DFT results

Crystal; Space group; Functional; Result
BC8 elemental silicon; -; modified Tersoff (force field); cell volume V (16 atoms) 289.7 Å³
trigonal Rb2Sn2BiSb; P3m1, no. 156; r²SCAN+rVV10; cell volume V (6 atoms) 234.7 Å³
orthorhombic YRe2SiC; Cmcm, no. 63; PBEsol; "cell volume V 305.4 Å³; number of formula units Z 4"
rhombohedral Si5CSn4; R3m, no. 160; r2SCAN; cell volume V (hexagonal axes, 30 atoms) 704.7 Å³
rhombohedral scandium orthoaluminate; R3c, no. 161; r2SCAN; "cell volume V (hexagonal axes) 292.8 Å³; number of formula units Z 6"
orthorhombic CuAgZn4In2Se8; Amm2, no. 38; PET-MAD-S 1.6 (machine-learned potential); "cell volume V 781.7 Å³; number of formula units Z 2; volume per atom 24.43 Å³"
tetragonal Ga4AsSb3; I-42m, no. 121; LDA; "cell volume V 421.0 Å³; number of formula units Z 2; volume per atom 26.31 Å³"
monoclinic BaSrCd2F8; Cm, no. 8; r2SCAN; "cell volume V 395.3 Å³; number of formula units Z 2"
triclinic La3SbO7; P-1, no. 2; r2SCAN; "cell volume V 337.3 Å³; number of atoms in the cell 22; volume per atom 15.33 Å³"
Ta2WN3; P-62c; PET-OMat-S (machine-learned potential); "cell volume V 136.2 Å³; number of atoms in the cell 12"
tetragonal SrCoZnGa2; P4/mmm, no. 123; revTPSS; cell volume V (5 atoms) 95.15 Å³
rhombohedral Ni2GeSi3; R-3m, no. 166; r2SCAN; "cell volume V (hexagonal axes) 489.6 Å³; number of formula units Z 6"
tetragonal PbGe4S3Te2; I4mm, no. 107; r2SCAN; cell volume V (20 atoms) 504.5 Å³
monoclinic Zn2Ge2P3Sb; C2, no. 5; PET-OMat-S (machine-learned potential); "cell volume V 360.1 Å³; number of formula units Z 2; volume per atom 22.51 Å³"
rhombohedral Cs2BaPbF6; R3, no. 146; r2SCAN; "cell volume V (hexagonal axes) 702.9 Å³; number of formula units Z 3"
trigonal Mo3Rh2Pt; P3m1, no. 156; HSE06; "cell volume V 88.36 Å³; number of atoms in the cell 6"